DFT (PBEsol) run on phi-AgIn₂ (I4/mcm) finished: density of states within about 0.4 eV of the Fermi level = 0.389 states/eV per atom